Q: What does HSE give for PInO3 (space group Cmc21) (remark: doubtful: it includes the strain energy of another functional's geometry)?
A: The energy of formation is -1.81 eV/atom.

Q: What does GGA-PBEsol give for tetragonal SrLu2H8 (space group P4/mmm)?
A: The energy of formation is -0.40 eV/atom.

Q: What does r2SCAN+rVV10 give for tetragonal MgNi5As4 (space group I4_1md)?
A: The energy of formation is -0.30 eV/atom.

Q: What does GGA-PBEsol give for orthorhombic TaW5Mo (space group Fmm2)?
A: The energy of formation is -0.04 eV/atom.

Task: estimate the r2SCAN+rVV10 result for monoclinic C7H5F2NO (space group P2_1/c).
Answer: energy of formation -0.44 eV/atom

Q: What does r2SCAN0 give for trigonal Bi4GeTe7 (space group P-3m1)?
A: The energy of formation is -0.21 eV/atom.
In the lab, Bi4GeTe7 (P-3m1) shows a formation enthalpy of -191 kJ/mol.

Task: estimate the r2SCAN+rVV10 result for hexagonal Zr4GeC2S (space group P-6m2).
Answer: energy of formation -1.29 eV/atom

Task: estimate the r²SCAN result for orthorhombic SrNp2F11 (space group Ibam).
Answer: energy of formation -3.88 eV/atom

Q: What does PET-OMAD-S (machine-learned potential) give for tetragonal ReAlSi (space group P4/nmm)?
A: The energy of formation is -0.51 eV/atom.

Q: What does r²SCAN give for cubic Sc3Ga5O12 (space group Ia-3d)?
A: The energy of formation is -2.70 eV/atom.

Task: estimate the r2SCANh result for orthorhombic La2ZnO4 (space group Cmce).
Answer: energy of formation -3.07 eV/atom

Task: estimate the r²SCAN result for tetragonal Ba2NiGe2P5 (space group P4/nmm).
Answer: energy of formation -0.36 eV/atom

Task: estimate the LDA result for trigonal ZrVSe2Te2 (space group P3m1).
Answer: energy of formation -0.78 eV/atom

Task: estimate the r²SCAN result for orthorhombic HfSnO4 (space group Cmmm).
Answer: energy of formation -2.81 eV/atom

Q: What does rMS-RPBEl give for monoclinic InAl4BP6 (space group Cm)?
A: The energy of formation is -0.39 eV/atom.

Q: What does r²SCAN give for CsRbGd2O4 (space group Pmmn)?
A: The energy of formation is -2.83 eV/atom.